## Ti₄Fe₂IrRh (space group P4/nmm), 2 + 2 superlattice
PBEsol+DMFT results
γel: 38.776 mJ/(mol K²)

## MgRhCo₂C (space group P4/mmm), +2.25% biaxial strain in the (001) plane, other dimensions held
PBEsol+DMFT results
γel: 25.740 mJ/(mol K²)

## TiMo₃ (space group Fm3̄m)
PBEsol+DMFT results
γel: 8.484 mJ/(mol K²)

## MgNi2Ga (space group P4/mmm), on the lattice of MgPd2Ga
PBEsol+DMFT results
γel: 9.588 mJ/(mol K²)